crystal; symmetry; method; magnetic moment [μB per atom]
calcium manganese titanium nitride CaMnTiN3; Cmcm; DFT-r2SCAN; 0.00
K2CrH2F8; P21/c; r2SCAN+U; 0.15
intermetallic Co3CuAl4; P4/mmm; DFT-r2SCAN; 0.00
cobalt silicide Co3Si; Pnma; DFT-r2SCAN; 0.11